DFT results

## antifluorite dipotassium hexachloroplatinate [Fm-3m, #225], native K interstitial (K_i)
r2SCAN+rVV10 with HSE06 band edges results
remark: further charges may be stable
E_ZPL (hole capture, initial charge 0): 2.21 eV
relaxation energy for hole capture in charge state 0: 0.90 eV
mean phonon energy Eph for capture of a hole by the 0 charge state: 26 meV
lower bound on the electron–phonon coupling strength (Huang–Rhys S) for hole capture at defect charge 0: 34.6
classical barrier height Eb for nonradiative h⁺ capture at q = 0: 0.47 eV
PL band maximum ħω_max for radiative capture of a VBM hole in charge state 0: 1.30 eV

## MgGe2O5 [P-1, #2], Ge-on-Mg antisite (GeMg)
r2SCAN with HSE06 band edges results
remark: further charges may be stable
E_ZPL (hole capture, initial charge 0): 3.11 eV
relaxation energy for hole capture in charge state 0: 1.31 eV
mean phonon energy Eph for capture of a hole by the 0 charge state: 59 meV
lower bound on the electron–phonon coupling strength (Huang–Rhys S) for hole capture at defect charge 0: 22.2
classical barrier height Eb for nonradiative h⁺ capture at q = 0: 0.62 eV
PL band maximum ħω_max for radiative capture of a VBM hole in charge state 0: 1.80 eV

## MgZnSe2 [P-4m2], Li on Zn's site
r2SCAN+rVV10 with HSE06 band edges results
remark: further charges may be stable
zero-phonon energy for electron capture at a centre of charge 0: 2.41 eV
Franck–Condon relaxation energy on electron trapping by the 0 charge state: 0.57 eV
mean phonon energy of the q → q − 1 electron-capture transition with q = 0: 27 meV
Huang–Rhys factor (lower bound) for electron capture in the 0 charge state: 21.3
classical electron capture barrier for charge state 0: 1.47 eV
Eem (radiative e⁻ capture, initial charge 0): 1.83 eV

## CaNb2O4 [Pbcm], S on O's site, site 4d at 0.49 0.64 0.25
HSE06 results
E_ZPL (hole capture, initial charge -1): 1.88 eV
relaxation energy for hole capture in charge state -1: 0.23 eV
mean phonon energy Eph for capture of a hole by the -1 charge state: 57 meV
lower bound on the electron–phonon coupling strength (Huang–Rhys S) for hole capture at defect charge -1: 4.1
classical barrier height Eb for nonradiative h⁺ capture at q = -1: 2.94 eV
PL band maximum ħω_max for radiative capture of a VBM hole in charge state -1: 1.65 eV